Simulation summary

| Compound | Symmetry | Functional | Result |
|---|---|---|---|
| Na2BiSbO4 | C2, #5 | r2SCAN shifted to the HSE06 gap | refractive index at long wavelengths 2.13; electronic permittivity 4.53; refractive index at 589 nm 2.27; birefringence at long wavelengths 0.151; birefringence at 589 nm 0.265; onset of direct absorption at 1 per μm 2.31 eV |
| Ba2NiTeO6 | R-3m, #166 | r2SCAN+U shifted to the HSE06 gap | refractive index at long wavelengths 1.96; electronic permittivity 3.82; refractive index at 589 nm 1.99; birefringence at long wavelengths 0.024; birefringence at 589 nm 0.028; Abbe number 36 |
| Ca7MnN6 | Pbcn, #60 | r2SCAN shifted to the HSE06 gap | refractive index at long wavelengths 2.61; electronic permittivity 6.79; refractive index at 589 nm 2.50; birefringence at long wavelengths 0.154; birefringence at 589 nm 0.169; onset of direct absorption at 1 per μm 1.38 eV |
| KBa2AcO4 | P2/m, #10 | r2SCAN shifted to the HSE06 gap | refractive index at long wavelengths 1.90; electronic permittivity 3.60; refractive index at 589 nm 1.94; birefringence at long wavelengths 0.042; birefringence at 589 nm 0.049; Abbe number 28 |